{"compound": "B2 ScAg", "space_group": "Pm-3m", "method": "DFT (PBEsol)", "conventional cell volume (Z = 1) [Å³]": 38.68, "volume per atom [Å³]": 19.34}
{"compound": "niobium titanium silicide NbTiSi", "space_group": "#69", "method": "HSE06 hybrid DFT", "conventional cell volume (Z = 8) [Å³]": 377.2}
{"compound": "Rh-Sn compound RhSn2", "space_group": "#140", "method": "MACE-MPA-0 (machine-learned potential)", "conventional cell volume (Z = 4) [Å³]": 241.6}
{"compound": "Cd3ZnS3Se", "space_group": "#8", "method": "optB88-vdW", "unit cell volume [Å³]": 409.0, "number of formula units Z": 2}
{"compound": "NiBTe3", "space_group": "#148", "method": "r²SCAN+rVV10", "volume of the unit cell (hexagonal axes) [Å³]": 649.8, "number of formula units Z": 6, "volume per atom [Å³]": 21.66}
{"compound": "Na-Ca-Cd-Bi compound NaCaCdBi", "space_group": "#216", "method": "DFT-LDA", "volume of the unit cell [Å³]": 412.2, "number of atoms in the cell": 16}
{"compound": "Mo5Mn6Si8", "space_group": "Pnma", "method": "r2SCAN meta-GGA", "cell volume (Z = 4) [Å³]": 988.8}
{"compound": "ordered GeSe0.75Te0.25", "space_group": "#160", "method": "PET-MAD-S 1.6 (machine-learned potential)", "conventional cell volume (hexagonal axes, 24 atoms) [Å³]": 657.5}
{"compound": "α-Si3N4", "method": "PET-OMAD-S (machine-learned potential)", "cell volume V (Z = 4) [Å³]": 295.1}
{"compound": "C7H4BrNS", "space_group": "#4", "method": "rVV10", "unit-cell volume (28 atoms) [Å³]": 346.1, "volume per atom [Å³]": 12.36}
{"compound": "scandium lead tantalum oxide ScPb2TaO6", "space_group": "#87", "method": "r2SCAN meta-GGA", "unit cell volume (20 atoms) [Å³]": 266.9, "volume per atom [Å³]": 13.35}
{"compound": "CaMn2F6", "space_group": "C2/c", "method": "r2SCAN meta-GGA", "unit-cell volume [Å³]": 435.2, "number of formula units Z": 4}
{"compound": "strontium hafnium sulfide SrHfS3", "space_group": "#156", "method": "DFT (PBE)", "unit cell volume [Å³]": 119.1, "number of atoms in the cell": 5}
{"compound": "TiMoSi4C6", "space_group": "Pmm2", "method": "HISS", "unit cell volume [Å³]": 131.7, "number of atoms in the cell": 12}
{"compound": "Ba3In8Ge3", "space_group": "Immm", "method": "r2SCAN meta-GGA", "unit cell volume (Z = 2) [Å³]": 797.4, "volume per atom [Å³]": 28.48}
{"compound": "GaNaTeS", "space_group": "#46", "method": "r²SCAN+rVV10", "unit cell volume (Z = 4) [Å³]": 396.8}
{"compound": "YbPd3B2", "space_group": "P6/mmm", "method": "r2SCAN meta-GGA", "unit-cell volume [Å³]": 81.60, "number of formula units Z": 1, "volume per atom [Å³]": 13.60}
{"compound": "Ba5As4", "space_group": "Cmce", "method": "r²SCAN+rVV10", "cell volume V (Z = 4) [Å³]": 1241, "volume per atom [Å³]": 34.46}
{"compound": "PbAsF9", "space_group": "#15", "method": "r2SCAN meta-GGA", "volume of the conventional unit cell [Å³]": 612.9, "number of formula units Z": 4}
{"compound": "MgNi2O4", "space_group": "Fd-3m", "method": "r2SCAN meta-GGA", "cell volume (56 atoms) [Å³]": 552.2}
{"compound": "cobalt zinc carbide Co3ZnC", "space_group": "#221", "method": "r2SCAN meta-GGA", "conventional cell volume [Å³]": 51.55, "number of atoms in the cell": 5, "volume per atom [Å³]": 10.31}
{"compound": "AlGaHgTeS2Se", "space_group": "#1", "method": "PBEsol+D3(BJ)", "volume of the conventional unit cell (7 atoms) [Å³]": 168.0}
{"compound": "MoVTe4", "space_group": "P-6m2", "method": "rev-vdW-DF2", "unit cell volume (6 atoms) [Å³]": 151.2}
{"compound": "lithium titanium tantalum nitride LiTiTa3N5", "space_group": "#12", "method": "r2SCAN meta-GGA", "cell volume V (80 atoms) [Å³]": 798.4}